With DFT-r2SCAN, we obtain for LuNiBC (P4/nmm) a plasma frequency of 3.49 eV, a root mean square (RMS) electron velocity on the Fermi surface of 5.59 ×10⁵ m/s, a product of electrical resistivity ρ and carrier mean free path λ of 23.6 ×10⁻¹⁶ Ω m², a minimum plasma energy ħω_p of 3.36 eV, an ωp,max of 3.74 eV and a resistivity × MFP along the best axis of 19.9 ×10⁻¹⁶ Ω m².

With DFT-HSE06, we obtain for Li4GaBr5 (I4/m) an average volume per atom of 23.2 Å³ per atom.

With r2SCAN+rVV10, we obtain for P21/m TaSe3(001) on Fddd Ag2SeO4(011) (remark: this method failed a lab check: work of separation) a work of separation per unit area of 0.49 J m-2.

Calculations on the (10-14) surface of Li2Ta4O11 (R-3c) with DFT-r2SCAN yield a surface energy σ of 1.10 J m-2.

With DFT-r2SCAN, we obtain for Zr2WMn3 (R-3m) a formation enthalpy of -0.08 eV/atom.

With r2SCAN+rVV10, we obtain for P4/mmm PdHg(110) on I-42d CuGaSe2(103) (remark: this method failed a lab check: work of separation) a work of separation per unit area of 1.05 J m-2.

With r2SCAN+U, we obtain for TbMnO3 (Pnma) (at 300 K) a frequency ω at which the normalized cumulative κL of 100 nm grains reaches 50% of 82 cm⁻¹ and a frequency ω at which the normalized cumulative κL of 100 nm grains reaches 90% of 398 cm⁻¹.

With DFT-r2SCAN, we obtain for HfZrO4 (Cmmm) (at 9 GPa) (remark: without LO-TO splitting) a highest-frequency Γ mode without LO–TO splitting of 841 cm⁻¹.

With DFT-r2SCAN, we obtain for Sr2Au6GaSi (R-3m) an unscreened Drude ħω_p of 4.67 eV, a minimum unscreened plasma energy over polarizations of 3.74 eV, a lowest plasmon energy ħω_pl of 9.93 eV, a plasmonic FOM (−Re ε/Im ε) at 633 nm of 0.63, a solar absorptivity of the opaque material of 35 % and a luminous transmittance T_lum for a 10 nm thin film of 34 %.

Calculations on WTlOBr4 (C2/m) (+1.6% biaxial strain in the (100) plane, other dimensions held) with rVV10 (remark: without LO-TO splitting) yield a highest-frequency Γ mode without LO–TO splitting of 386 cm⁻¹.

Calculations on chalcopyrite AgGaS2 (I-42d) with strained cells' levels (r2SCAN, without spin-orbit coupling) yield a deformation potential constant for holes of 2.5 eV.

With r2SCAN+rVV10, we obtain for C4H2N5O6Rb (Pc) a bulk modulus divided by modulus of rigidity of 2.25, a longitudinal wave velocity of 3.91 km/s, a transverse acoustic velocity of 2.07 km/s, an average elastic wave velocity vm of 2.31 km/s, a ΘD of 303 K and a minimal lattice thermal conductivity (k_min) of 0.87 W/(m·K).

With r2SCAN+SOC, we obtain for BaSr3Sb2O (I4mm) (remark: The undoped crystal's own electrons and holes change the coefficient by 10 μV/K or more up to 10¹⁸ per cm³ at 900 K, and the second set's often at heavier doping and lower temperature too. Those values hang on the gap, and on giving electrons and holes the same relaxation time. r2SCAN usually makes a gap too narrow. HSE06 gives these bands a gap of 1.13 eV) an undoped electrical conductivity over relaxation time at 600 K of 0.00045 ×10¹⁸ per Ω m s and an undoped electrical conductivity over relaxation time at 900 K of 0.016 ×10¹⁸ per Ω m s.

Calculations on C24H26O6S2 (P-1) with r2SCAN+rVV10 yield a hole mass mh at 2° off the b-axis of 2.1 m_e.

Calculations on Cs2Hg3Se4 (Ibam) with r2SCAN+rVV10 (remark: without LO-TO splitting) yield a highest-frequency Γ mode without LO–TO splitting of 240 cm⁻¹.

Calculations on YbNi4Cd (F-43m) (-3% biaxial strain in the (111) plane) with SevenNet-0 (machine-learned potential) (remark: without LO-TO splitting) yield a highest-frequency Γ mode without LO–TO splitting of 301 cm⁻¹.